When the 155Gd Mössbauer spectrum of orthorhombic CsNa2Gd2(BO3)(PO4)2 (space group Cmcm) is calculated with r²SCAN, the Gd isomer shift relative to the SmPd3 source is 0.55 mm/s, the eQV_zz(Gd) is 2.19 mm/s, the V_zz(Gd) is 4.98 ×10²¹ V/m² and the Gd-site field-gradient asymmetry parameter is 0.43.